Calculated properties

* weberite-type La$_{3}$TaO$_{7}$, (001) surface plane, La$_{2}$O$_{3}$-terminated, with 2 O beneath, from the bulk band edges: r2SCAN meta-GGA surface IP 4.27 eV
* Y$_{2}$Cu$_{2}$O$_{5}$ (space group Pnma), (100) surface plane, CuO$_{2}$-terminated, with CuO$_{2}$ and Y$_{4}$O$_{2}$ beneath, from the bulk band edges: r2SCAN meta-GGA surface IP 5.35 eV
* sodium bromite (102̄) (space group P2₁/c): r2SCAN meta-GGA surface IP 5.36 eV
* BaAgSeF (space group P4/nmm), (102) surface plane: r²SCAN+rVV10 surface IP 3.96 eV
* NaHSeO$_{4}$ (space group P2$_{1}$/c), (011) surface plane, O-terminated, with O and O beneath, from the bulk band edges: r2SCAN meta-GGA surface IP 8.20 eV
* BaAuSbTe$_{3}$ (space group P2$_{1}$/m), (11$\bar{1}$) surface plane, Te-terminated, with Ba beneath, from the bulk band edges: HSE06 hybrid DFT surface IP 4.18 eV
* BaSiO$_{3}$ (space group C2/c), (11$\bar{1}$) surface plane, terminated by O (out of SiO), with O, Si (out of SiO) and O beneath, from the bulk band edges: r2SCAN meta-GGA surface IP 6.58 eV
* CaGa$_{2}$As$_{2}$O$_{7}$ (space group R32), (10$\bar{1}$4) surface plane, O-terminated, with Ga, O and O beneath, from the bulk band edges: HSE06 hybrid DFT surface IP 6.85 eV